Calculated properties

crystal, symmetry, theory, ΔE_hull [meV/atom], E_coh [eV per atom], DOS(E_F) [per eV per atom], unenhanced Sommerfeld coefficient γ [mJ/(mol K²)], ρ [g/cm^3]
tetragonal AlPdZr6, I4/mmm, r²SCAN, 88, 5.48, 0.88, 16.56, 6.66